Computed values

Hf2Ta5 [I4/mmm, #139] by PBEsol → DOS within ~0.2 eV of EF 1.447 states/eV per atom
LaPt [P63/mmc, #194] by MS-PBEl → DOS within ~0.2 eV of EF 0.547 states/eV per atom, Fermi velocity averaged over the Fermi surface 5.626 10⁵ m/s
SrLaAu2P2 [P-3m1, #164], -1.2% axial strain in the [11-20] direction by r2SCAN → DOS within ~0.2 eV of EF 0.340 states/eV per atom, energy relative to the unstrained structure 1.385 meV atom⁻¹, longitudinal stress in uniaxial tension (+) or compression (−) -1.641 GPa
NiAgGa4 [P4/mmm, #123], -1% axial strain in the [001] direction by LDA → DOS within ~0.2 eV of EF 0.357 states/eV per atom
VReS3Se [P3m1, #156], in the unit cell of WReS3Se by r2SCAN+D3(BJ) (remark: doubtful: the cells may be in different spin or electronic states, so their differences needn't come from the stated change) → DOS within ~0.2 eV of EF 0.553 states/eV per atom
W2Mo [Cmcm, #63] by TASK → DOS within ~0.2 eV of EF 0.423 states/eV per atom
ReNi4 [I4/m, #87] by r2SCAN+rVV10 → DOS within ~0.2 eV of EF 0.630 states/eV per atom
W2GeSi3 [P4mm, #99] by LDA (VWN) → DOS within ~0.2 eV of EF 0.117 states/eV per atom
(11-20) Ti6GaN surface [R-3, #148], d_slab = 3.8 Å by PBEsol → DOS within ~0.2 eV of EF 1.422 states/eV per atom
Ti2LiAl3 [Cmmm, #65], in the unit cell of Ti2ZnAl3 by HSE06 → DOS within ~0.2 eV of EF 0.296 states/eV per atom
(100) CaZn2Al2 surface [I4/mmm, #139], d_slab = 4.1 Å by HISS → DOS within ~0.2 eV of EF 0.483 states/eV per atom
V2TaSn [Cmcm], -1.5% biaxial strain in the (001) plane by revTPSS → DOS within ~0.2 eV of EF 0.869 states/eV per atom